crystal, space group, theory, average volume per atom [A^3/atom]
SrNi5Zn7, "Imm2, No. 44", DFT (r2SCAN), 13.9
RbYbCl3, "P63/mmc, No. 194", r2SCAN+rVV10, 30.0